Calculated properties

formula  space group  functional  result
SrAs2O6  P-31m  DFT (r2SCAN)  unit cell volume 112.2 Å³; number of atoms in the cell 9
Au4As4Se3S  P1  r²SCAN+D3(BJ)  unit cell volume 275.2 Å³; number of formula units Z 1